Simulation summary

When Y2RhIr (space group P4/mmm) is calculated with r²SCAN, the hyperbolic bandwidth is 0.00 eV and the mean ε2 over 800–2500 nm (interband only, no Drude term) is 49.
When Al8 La3 Y1 (space group P3m1) is calculated with r²SCAN, the hyperbolic bandwidth is 0.00 eV and the mean ε2 over 800–2500 nm (interband only, no Drude term) is 43.
When RhPd2Sn4 (space group R-3m) is calculated with r²SCAN, the hyperbolic bandwidth is 0.00 eV and the mean ε2 over 800–2500 nm (interband only, no Drude term) is 25.
We ran r²SCAN on Ir2 Sn2 Zn1 (space group Immm) and found that its hyperbolic bandwidth is 0.00 eV and its mean ε2 over 800–2500 nm (interband only, no Drude term) is 30.